crystal  symmetry  method  remark  result
SbBO3  P21/c  r2SCAN+rVV10  -  vibrational contribution to the entropy at 50 K 9.5 J/(mol K); vibrational contribution to the entropy at 100 K 29.0 J/(mol K); vibrational contribution to the entropy at 200 K 65.0 J/(mol K); vibrational contribution to the entropy at 298 K 94.0 J/(mol K); vibrational contribution to the entropy at 600 K 160.5 J/(mol K); vibrational contribution to the entropy at 1000 K 218.0 J/(mol K)
Rh2HfSn  Fm-3m  r²SCAN  -  energy above the convex hull 39 meV/atom; E_coh 5.93 eV/atom; DOS at EF 0.75 per eV per atom; bare electronic specific heat coefficient γ 7.04 mJ/(mol K²); crystal density 12.43 g cm⁻³; ΔEf with SOC -0.801 eV/atom
NaNiH3  Pm-3m  r²SCAN  -  vibrational contribution to the entropy at 50 K 2.0 J/(mol K); vibrational contribution to the entropy at 100 K 13.0 J/(mol K); vibrational contribution to the entropy at 200 K 38.0 J/(mol K); vibrational contribution to the entropy at 298 K 59.5 J/(mol K); vibrational contribution to the entropy at 600 K 114.5 J/(mol K); vibrational contribution to the entropy at 1000 K 168.0 J/(mol K)
Sn(SCN)2  P-1  r2SCAN+rVV10  -  heat capacity at constant volume (50 K) 48.3 J/(mol K); heat capacity at constant volume (100 K) 82.6 J/(mol K); heat capacity at constant volume (200 K) 114.8 J/(mol K); heat capacity at constant volume (298 K) 130.9 J/(mol K); heat capacity at constant volume (600 K) 151.9 J/(mol K); heat capacity at constant volume (1000 K) 162.4 J/(mol K)
Y3Cu2Ag  P4/mmm  r²SCAN  -  energy above the convex hull 17 meV/atom; E_coh 4.09 eV/atom; DOS at EF 0.55 per eV per atom; bare electronic specific heat coefficient γ 7.74 mJ/(mol K²); crystal density 6.38 g cm⁻³
Ti2Ir2In  P4/mbm  r²SCAN  -  energy above the convex hull 28 meV/atom; E_coh 5.96 eV/atom; DOS at EF 0.68 per eV per atom; bare electronic specific heat coefficient γ 7.95 mJ/(mol K²); crystal density 11.95 g cm⁻³; ΔEf with SOC -0.749 eV/atom
MgZrIrCu  F-43m  r²SCAN  -  energy above the convex hull 50 meV/atom; E_coh 5.10 eV/atom; DOS at EF 0.61 per eV per atom; bare electronic specific heat coefficient γ 5.72 mJ/(mol K²); crystal density 9.47 g cm⁻³; ΔEf with SOC -0.490 eV/atom
LaMg3Pd2  P6/mmm  r²SCAN  -  energy above the convex hull 20 meV/atom; E_coh 3.46 eV/atom; DOS at EF 0.62 per eV per atom; bare electronic specific heat coefficient γ 8.76 mJ/(mol K²); crystal density 5.51 g cm⁻³
Ta3GaC  Cmcm  r2SCAN, quasi-harmonic to first order, at constant pressure, with the electrons' part, if any  -  CP (r²SCAN, T = 300 K) 109.0 J/(mol K)
Ta3Cu  Pm-3n  GGA-PBEsol  -  lowest q = 0 optical phonon frequency ν_opt (minus sign if imaginary) 67.03 1/cm; mean coefficient of linear thermal expansion at T = 300 K 7.927 ppm/°C; Grüneisen γ(300 K) 1.911; constant-pressure heat capacity at 300 K 100.96 J/(mol K); absolute entropy at 298.15 K 161.68 J/(mol K)
MgRuGa  I4mm  PBEsol+DMFT  -  Sommerfeld coefficient γ 3.273 mJ/(mol K²)
Ti5GaSb3  P63/mcm  a learned potential, harmonic, at constant volume, without any electrons' part, on a structure that the potential relaxed and DFT didn't  -  MLIP harmonic CV(298 K) 207.9 J/(mol K)
CrWO4  Cmmm  r2SCAN+U  -  vibrational contribution to the entropy at 50 K 3.6 J/(mol K); vibrational contribution to the entropy at 100 K 18.0 J/(mol K); vibrational contribution to the entropy at 200 K 57.6 J/(mol K); vibrational contribution to the entropy at 298 K 95.4 J/(mol K); vibrational contribution to the entropy at 600 K 182.4 J/(mol K); vibrational contribution to the entropy at 1000 K 254.4 J/(mol K)
SrCaCuGe2Si  Fmmm  r²SCAN  -  energy above the convex hull 27 meV/atom; E_coh 3.94 eV/atom; DOS at EF 0.15 per eV per atom; bare electronic specific heat coefficient γ 2.10 mJ/(mol K²); crystal density 4.53 g cm⁻³
Ni5Au2Sb  I4/mmm  PBEsol+DMFT  -  Sommerfeld coefficient γ 24.048 mJ/(mol K²)
a-Ge11As19Se70 (at.%)  -  r2SCAN+rVV10  a learned potential made the glass  lattice vibrational entropy at 300 K 5.02 k_B per atom; vibrational zero-point energy 26.9 meV/atom